DFT results

When rocksalt YbS is calculated with vdW-DF3-opt2, the TO phonon at Γ is 233 cm⁻¹. Measurements on YbS (Fm-3m) find a zone-centre TO phonon of 203 cm⁻¹ (77 K, IR).
We ran r2SCAN+D4 on BiAgCs2Br6 (Fm-3m, #225) (remark: the highest polar mode's) and found that its TO phonon at Γ is 143 cm⁻¹.
When zincblende GaP is calculated with r2SCAN+rVV10, the TO phonon at Γ is 363 cm⁻¹. As measured, it has a zone-centre TO phonon of 11 THz (given as lowest phonon mode).
We ran r2SCAN+D3 on rocksalt SrSe and found that its TO phonon at Γ is 140 cm⁻¹. In the lab, SrSe (Fm-3m) shows a zone-centre TO phonon of 141 cm⁻¹.